We ran DFT (r2SCAN) on Ta<sub>3</sub>AgO<sub>8</sub> [No. 72] and found that its r.m.s. amplitude of vibration of silver parallel to the a axis at 298 K is 0.133 Å, its b-axis RMS displacement of Ag at 298 K is 0.097 Å, its rms thermal displacement of Ag atoms parallel to c at 298 K is 0.140 Å, its r.m.s. amplitude of vibration of tantalum parallel to the a axis at 298 K is 0.058 Å, its b-axis RMS displacement of Ta at 298 K is 0.059 Å and its rms thermal displacement of Ta atoms parallel to c at 298 K is 0.055 Å.
When NiPd2Te2 [Ibam] is calculated with DFT (r2SCAN), the r.m.s. amplitude of vibration of nickel parallel to the a axis at 298 K is 0.100 Å, the b-axis RMS displacement of Ni at 298 K is 0.100 Å, the rms thermal displacement of Ni atoms parallel to c at 298 K is 0.083 Å, the r.m.s. amplitude of vibration of palladium parallel to the a axis at 298 K is 0.101 Å, the b-axis RMS displacement of Pd at 298 K is 0.127 Å and the rms thermal displacement of Pd atoms parallel to c at 298 K is 0.102 Å.
When BaFe<sub>2</sub>P<sub>2</sub>O<sub>7</sub>F<sub>2</sub> [No. 59] is calculated with r2SCAN+U, the r.m.s. amplitude of vibration of phosphorus parallel to the a axis at 298 K is 0.070 Å, the b-axis RMS displacement of P at 298 K is 0.072 Å, the rms thermal displacement of P atoms parallel to c at 298 K is 0.076 Å, the r.m.s. amplitude of vibration of oxygen parallel to the a axis at 298 K is 0.091 Å, the b-axis RMS displacement of O at 298 K is 0.097 Å and the rms thermal displacement of O atoms parallel to c at 298 K is 0.099 Å.
We ran DFT (r2SCAN) on Ca3YRhO6 [R-3c] and found that its rms thermal displacement of O atoms parallel to c at 298 K is 0.076 Å and its r.m.s. amplitude of thermal vibration of O transverse to the c-axis at T = 298 K is 0.093 Å.
When Rb2Mn3Se4 [Ibam] is calculated with r2SCAN+rVV10, the r.m.s. amplitude of vibration of selenium parallel to the a axis at 298 K is 0.119 Å, the b-axis RMS displacement of Se at 298 K is 0.120 Å and the rms thermal displacement of Se atoms parallel to c at 298 K is 0.120 Å.
We ran DFT (r2SCAN) on Bi<sub>2</sub>RuNiZr<sub>2</sub> [No. 122] and found that its rms thermal displacement of Zr atoms parallel to c at 298 K is 0.069 Å, its r.m.s. amplitude of thermal vibration of Zr transverse to the c-axis at T = 298 K is 0.069 Å, its rms thermal displacement of Ni atoms parallel to c at 298 K is 0.075 Å, its r.m.s. amplitude of thermal vibration of Ni transverse to the c-axis at T = 298 K is 0.075 Å, its rms thermal displacement of Ru atoms parallel to c at 298 K is 0.065 Å and its r.m.s. amplitude of thermal vibration of Ru transverse to the c-axis at T = 298 K is 0.065 Å.
We ran r2SCAN+U on TiFeO<sub>3</sub> [No. 1] and found that its r.m.s. amplitude of vibration of oxygen parallel to the a axis at 298 K is 0.074 Å, its b-axis RMS displacement of O at 298 K is 0.073 Å and its rms thermal displacement of O atoms parallel to c at 298 K is 0.077 Å.
We ran r2SCAN+rVV10 on CuLaTe<sub>2</sub> [No. 10] and found that its r.m.s. amplitude of vibration of lanthanum parallel to the a axis at 298 K is 0.107 Å, its b-axis RMS displacement of La at 298 K is 0.090 Å, its rms thermal displacement of La atoms parallel to c at 298 K is 0.098 Å, its r.m.s. amplitude of vibration of copper parallel to the a axis at 298 K is 0.127 Å, its b-axis RMS displacement of Cu at 298 K is 0.121 Å and its rms thermal displacement of Cu atoms parallel to c at 298 K is 0.135 Å.
When Na2BSO4F3 [P-1] is calculated with DFT (r2SCAN), the r.m.s. amplitude of vibration of fluorine parallel to the a axis at 298 K is 0.137 Å, the b-axis RMS displacement of F at 298 K is 0.146 Å and the rms thermal displacement of F atoms parallel to c at 298 K is 0.138 Å.
When ordered Sr<sub>0.5</sub>Ca<sub>0.5</sub>AlSiN<sub>3</sub> [No. 1] is calculated with DFT (r2SCAN), the r.m.s. amplitude of vibration of aluminum parallel to the a axis at 298 K is 0.057 Å, the b-axis RMS displacement of Al at 298 K is 0.059 Å, the rms thermal displacement of Al atoms parallel to c at 298 K is 0.057 Å, the r.m.s. amplitude of vibration of silicon parallel to the a axis at 298 K is 0.052 Å, the b-axis RMS displacement of Si at 298 K is 0.053 Å and the rms thermal displacement of Si atoms parallel to c at 298 K is 0.055 Å.
When CrGeNbO<sub>6</sub> [No. 102] is calculated with r2SCAN+U, the rms thermal displacement of Cr atoms parallel to c at 298 K is 0.049 Å, the r.m.s. amplitude of thermal vibration of Cr transverse to the c-axis at T = 298 K is 0.055 Å, the rms thermal displacement of Ge atoms parallel to c at 298 K is 0.050 Å, the r.m.s. amplitude of thermal vibration of Ge transverse to the c-axis at T = 298 K is 0.059 Å, the rms thermal displacement of Nb atoms parallel to c at 298 K is 0.049 Å and the r.m.s. amplitude of thermal vibration of Nb transverse to the c-axis at T = 298 K is 0.061 Å.
When NaSr<sub>3</sub>GdP<sub>3</sub>O<sub>12</sub>F [No. 147] is calculated with DFT (r2SCAN), the rms thermal displacement of P atoms parallel to c at 298 K is 0.072 Å, the r.m.s. amplitude of thermal vibration of P transverse to the c-axis at T = 298 K is 0.071 Å, the rms thermal displacement of O atoms parallel to c at 298 K is 0.099 Å, the r.m.s. amplitude of thermal vibration of O transverse to the c-axis at T = 298 K is 0.101 Å, the rms thermal displacement of F atoms parallel to c at 298 K is 0.187 Å and the r.m.s. amplitude of thermal vibration of F transverse to the c-axis at T = 298 K is 0.102 Å.
When BaC<sub>2</sub>O<sub>4</sub>·2H<sub>2</sub>O [No. 14] is calculated with r2SCAN+rVV10, the r.m.s. amplitude of vibration of carbon parallel to the a axis at 298 K is 0.115 Å, the b-axis RMS displacement of C at 298 K is 0.101 Å, the rms thermal displacement of C atoms parallel to c at 298 K is 0.109 Å, the r.m.s. amplitude of vibration of oxygen parallel to the a axis at 298 K is 0.132 Å, the b-axis RMS displacement of O at 298 K is 0.123 Å and the rms thermal displacement of O atoms parallel to c at 298 K is 0.144 Å.
When Nd₂AlO₃N [No. 107] is calculated with DFT (r2SCAN), the rms thermal displacement of Nd atoms parallel to c at 298 K is 0.055 Å, the r.m.s. amplitude of thermal vibration of Nd transverse to the c-axis at T = 298 K is 0.063 Å, the rms thermal displacement of Al atoms parallel to c at 298 K is 0.077 Å, the r.m.s. amplitude of thermal vibration of Al transverse to the c-axis at T = 298 K is 0.052 Å, the rms thermal displacement of O atoms parallel to c at 298 K is 0.078 Å and the r.m.s. amplitude of thermal vibration of O transverse to the c-axis at T = 298 K is 0.072 Å.
We ran r2SCAN+rVV10 on Al<sub>2</sub>SbTe<sub>4</sub> [No. 126] and found that its rms thermal displacement of Al atoms parallel to c at 298 K is 0.100 Å, its r.m.s. amplitude of thermal vibration of Al transverse to the c-axis at T = 298 K is 0.128 Å, its rms thermal displacement of Sb atoms parallel to c at 298 K is 0.119 Å, its r.m.s. amplitude of thermal vibration of Sb transverse to the c-axis at T = 298 K is 0.131 Å, its rms thermal displacement of Te atoms parallel to c at 298 K is 0.113 Å and its r.m.s. amplitude of thermal vibration of Te transverse to the c-axis at T = 298 K is 0.122 Å.
We ran r2SCAN+U on CoZnP<sub>2</sub>O<sub>7</sub> [No. 14] and found that its r.m.s. amplitude of vibration of phosphorus parallel to the a axis at 298 K is 0.063 Å, its b-axis RMS displacement of P at 298 K is 0.066 Å, its rms thermal displacement of P atoms parallel to c at 298 K is 0.067 Å, its r.m.s. amplitude of vibration of oxygen parallel to the a axis at 298 K is 0.089 Å, its b-axis RMS displacement of O at 298 K is 0.086 Å and its rms thermal displacement of O atoms parallel to c at 298 K is 0.095 Å.
When IrAlBiO<sub>6</sub> [No. 163] is calculated with DFT (r2SCAN), the rms thermal displacement of O atoms parallel to c at 298 K is 0.090 Å and the r.m.s. amplitude of thermal vibration of O transverse to the c-axis at T = 298 K is 0.078 Å.
We ran DFT (r2SCAN) on In<sub>2</sub>CaO<sub>4</sub> [No. 63] and found that its r.m.s. amplitude of vibration of oxygen parallel to the a axis at 298 K is 0.076 Å, its b-axis RMS displacement of O at 298 K is 0.077 Å and its rms thermal displacement of O atoms parallel to c at 298 K is 0.083 Å.
We ran DFT (r2SCAN) on MoCa<sub>3</sub>O<sub>6</sub> [No. 14] and found that its r.m.s. amplitude of vibration of calcium parallel to the a axis at 298 K is 0.089 Å, its b-axis RMS displacement of Ca at 298 K is 0.080 Å, its rms thermal displacement of Ca atoms parallel to c at 298 K is 0.096 Å, its r.m.s. amplitude of vibration of molybdenum parallel to the a axis at 298 K is 0.063 Å, its b-axis RMS displacement of Mo at 298 K is 0.061 Å and its rms thermal displacement of Mo atoms parallel to c at 298 K is 0.063 Å.
We ran DFT (r2SCAN) on NbSbO<sub>5</sub> [No. 15] and found that its r.m.s. amplitude of vibration of oxygen parallel to the a axis at 298 K is 0.088 Å, its b-axis RMS displacement of O at 298 K is 0.084 Å and its rms thermal displacement of O atoms parallel to c at 298 K is 0.104 Å.
When NbLi<sub>4</sub>KO<sub>5</sub> [No. 2] is calculated with DFT (r2SCAN), the r.m.s. amplitude of vibration of potassium parallel to the a axis at 298 K is 0.130 Å, the b-axis RMS displacement of K at 298 K is 0.143 Å, the rms thermal displacement of K atoms parallel to c at 298 K is 0.117 Å, the r.m.s. amplitude of vibration of lithium parallel to the a axis at 298 K is 0.099 Å, the b-axis RMS displacement of Li at 298 K is 0.099 Å and the rms thermal displacement of Li atoms parallel to c at 298 K is 0.104 Å.